Calculated properties

[r²SCAN with HSE06 band edges] lithium orthoantimonate (P2/c, monoclinic), point defect Tb_{Li}, at (0, 0.07, 0.25) on a 2e lattice site: N_unpaired (excluding 4f, q = +2) = 0.00, N_unpaired (excluding 4f, q = +1) = 1, N_unpaired (excluding 4f, q = 0) = 0.00
[r²SCAN+rVV10] Na₂O₂Br(31-1) slab (C2/c, monoclinic): surface formation energy = 0.25 J/m²
[OFR2] Sr2Si5N8 (Pmn21): lattice constant a = 5.712 Å, unit-cell edge length b = 6.833 Å, unit cell dimension c = 9.351 Å
[r²SCAN] Ti₂Zr (Cmcm, orthorhombic): unscreened plasma frequency = 3.36 eV, rms electron group velocity at E_F = 3.20 ×10⁵ m/s, ρλ = 14.7 ×10⁻¹⁶ Ω m², ħω_p,min = 2.72 eV, ω_p,max = 3.78 eV, electrical resistivity times electron mean free path (ρ·λ) for transport along the best axis = 10.6 ×10⁻¹⁶ Ω m²
[r²SCAN] Al₃Ru (Cmcm, orthorhombic): C11 = 200 GPa, C12 = 89.7 GPa, C13 = 73.5 GPa, C22 = 308 GPa, C23 = 88.8 GPa, C33 = 257 GPa
[the study of a defect in DD-RSH-CAM (with r²SCAN+rVV10's lattice and size correction)] anti-Ruddlesden–Popper Bi₂Ca₄O, point defect Va_{O}: donor level below the CBM (DD-RSH-CAM) = 0.68 eV, DD-RSH-CAM depth of the defect's deepest level from the nearer band edge = 0.68 eV
[r²SCAN+D3(BJ)] C₈H₂I₄O₄ (C2/m, monoclinic): bulk modulus = 13 GPa
[r²SCAN] AuPt₂Rh (R-3m, rhombohedral): bulk modulus = 214 GPa